Simulation summary

Crystal & Symmetry & Method & Volume [Å³/atom] \\
\hline
V$_{12}$O$_{29}$ & P$\bar{1}$, triclinic & r²SCAN+U & 12.2 \\